First-principles data

SrCa4Sn15 in P4/mmm was studied in r2SCAN, where its volume of the unit cell equals 538.8 Å³, its number of atoms in the cell equals 20 and its volume per atom equals 26.94 Å³.